According to BEEF-vdW, La2NiGa3 [Pmm2] has a cell volume (6 atoms) of 137.7 Å³. At the r2SCAN level, tetragonal iron hemiboride shows a cell volume V of 109.8 Å³ and a number of atoms in the cell of 12. According to PET-MAD-S 1.6 (machine-learned potential), zinc metagermanate ilmenite has a volume of the conventional unit cell (hexagonal axes, 30 atoms) of 295.8 Å³ and a volume per atom of 9.859 Å³. At the LDA level, CdZn3S4 [P-4m2] shows a unit cell volume of 158.3 Å³ and a number of atoms in the cell of 8. According to PBEsol, Nb1 O6 Pb1 Sr2 [No. 225] has a unit cell volume of 595.0 Å³, a number of atoms in the cell of 40 and a volume per atom of 14.87 Å³. At the SCAN level, As1 La1 P1 Ru2 [No. 107] shows a cell volume V of 181.8 Å³ and a number of atoms in the cell of 10. According to LDA, Ti6InPb [Pm-3] has a unit cell volume (8 atoms) of 136.3 Å³. According to SevenNet-l3i5 (machine-learned potential), Mg2 O1 Sc2 Si2 [No. 139] has a unit cell volume of 253.2 Å³, a number of formula units Z of 2 and a volume per atom of 18.08 Å³. According to MS-PBEl, Ge2 S3 Se1 Sn2 [No. 160] has a volume of the unit cell (hexagonal axes) of 564.6 Å³ and a number of atoms in the cell of 24. At the PBE level, Nb1 O8 Ta3 [No. 123] shows a unit-cell volume of 125.7 Å³ and a number of formula units Z of 1. According to r2SCAN+rVV10, Ge1 S1 Se1 [No. 25] has a unit cell volume (Z = 1) of 72.87 Å³. At the r2SCAN level, germanium disulphide [No. 122] shows a cell volume V of 291.4 Å³ and a number of atoms in the cell of 12.